{"formula": "amorphous Zr73La21Ti6 oxide", "xc": "r²SCAN+rVV10", "remark": "a learned potential made the glass; this method failed its lab check; its conductivities tend to be low", "κ_AF at 100 K [W/(m·K)]": 0.444, "κ_AF at 150 K [W/(m·K)]": 0.623, "κ_AF at 200 K [W/(m·K)]": 0.751, "κ_AF at 250 K [W/(m·K)]": 0.840, "κ_AF at 400 K [W/(m·K)]": 0.976, "κ_AF at 500 K [W/(m·K)]": 1.02}
{"formula": "cesium superoxide", "sg": "C2/m", "experimental value": "CsO2 (I4/mmm): formation enthalpy = -286.2 kJ/mol (single crystal, 298 K)", "xc": "r²SCAN", "heat of formation [eV atom⁻¹]": -0.96}
{"formula": "Ta₄SiC₃", "sg": "P6₃/mmc", "case": "(101̄0)-oriented surface", "xc": "r²SCAN", "work function φ [eV]": 3.74}
{"formula": "Cu₂MgSiS₄", "sg": "I4̄2m", "case": "at 600 K", "xc": "r²SCAN", "lattice thermal conductivity κ_L [W/(m·K)]": 2.7, "lattice thermal conductivity κ_l in the absence of isotopic disorder [W/(m·K)]": 2.7, "lattice thermal conductivity of a polycrystal with 100 nm grains [W/(m·K)]": 1.8, "phonon thermal diffusivity D_ph [mm²/s]": 1.3, "C_V [MJ/(m³ K)]": 2.15, "anharmonic phonon linewidth as a percentage of phonon frequency (weighted by heat capacity)": 6.2}
{"formula": "Tm2OS2", "sg": "P21/c", "case": "at 600 K", "xc": "r²SCAN", "κ_lat (a axis) [W/(m·K)]": 1.8, "κ_L,b [W/(m·K)]": 2.2, "LTC along the c-axis [W/(m·K)]": 2.0}
{"formula": "vanadium monosulfide", "sg": "P6₃/mmc", "xc": "r²SCAN", "mean linear thermal expansivity at 1000 K [×10⁻⁶ K⁻¹]": 11.4, "mean linear thermal expansivity at 1300 K [×10⁻⁶ K⁻¹]": 11.5}
{"formula": "Na₂TiSi₄O₁₁·2H₂O", "sg": "P42₁2", "xc": "r²SCAN", "F_vib including zero-point energy at 50 K [meV per atom]": 125, "F_vib including zero-point energy at 100 K [meV per atom]": 123, "F_vib including zero-point energy at 200 K [meV per atom]": 115, "F_vib including zero-point energy at 298 K [meV per atom]": 101, "F_vib including zero-point energy at 600 K [meV per atom]": 30, "F_vib including zero-point energy at 1000 K [meV per atom]": -113}
{"formula": "FeRhCoSi", "sg": "F4̄3m", "xc": "SCAN+rVV10", "total magnetic moment per atom [μ_B/atom]": 1.38}
{"formula": "AgNpCl₆", "sg": "C2/m", "xc": "r²SCAN+rVV10", "mean atomic volume [A^3/atom]": 26.6}
{"formula": "Li₃MgHf₈Zr₄N₁₆", "sg": "Fmm2", "xc": "r²SCAN", "mean atomic volume [A^3/atom]": 11.4}
{"formula": "Y₅RhIn₂", "sg": "Pbam", "xc": "r²SCAN", "imaginary part of the interband dielectric function at 3 eV": 10, "imaginary part of the interband dielectric function at 5 eV": 6.3}
{"formula": "KBa₃NpS₆", "sg": "R3̄c", "xc": "r²SCAN+rVV10", "total magnetic moment per atom [μ_B/atom]": 0.00}
{"formula": "Sb₂SiTe₄", "sg": "R3̄m", "case": "negative charge carriers (e⁻)", "xc": "r²SCAN+SOC", "remark": "The undoped crystal's own electrons and holes change the coefficient by 10 μV/K or more up to 10¹⁹ per cm³ at 300 K, up to 10²⁰ at 600 K and up to 10²⁰ at 900 K, and the second set's often at heavier doping and lower temperature too. Those values, of which some even have their sign reversed, hang on the gap, and on giving electrons and holes the same relaxation time. r2SCAN usually makes a gap too narrow. HSE06 gives these bands a gap of 0.13 eV", "thermoelectric power (TEP) at 900 K with doping of 1e+20 per cubic centimetre [μV K⁻¹]": -142, "thermoelectric power (TEP) at 900 K with doping of 1e+21 per cubic centimetre [μV K⁻¹]": -142}
{"formula": "Hf₃NbO", "sg": "Pm3̄m", "case": "(111)-oriented surface, terminated by Hf₃Nb over O and, on the other side, terminated by O over Hf₃Nb", "xc": "r²SCAN", "average surface energy [J/m2]": 2.00, "mean direction-averaged surface stress (tensile positive) [N/m]": 2.0}
{"formula": "SrFeSbO5", "sg": "C2/c", "case": "121Sb Mössbauer spectrum", "xc": "r²SCAN", "Sb Mössbauer isomer shift with respect to InSb [mm/s]": 8.32, "nuclear quadrupole coupling constant of antimony [mm/s]": -0.60, "V_zz at the Sb nucleus [×10²¹ V/m²]": 1.37, "η of the EFG at Sb": 0.53}
{"formula": "CuSbOS", "sg": "Pbcm", "xc": "r²SCAN", "mean Bader charge on copper atoms [e]": 0.43, "mean Bader charge on antimony atoms [e]": 1.78, "mean Bader charge on oxygen atoms [e]": -1.29, "mean Bader charge on sulfur atoms [e]": -0.92}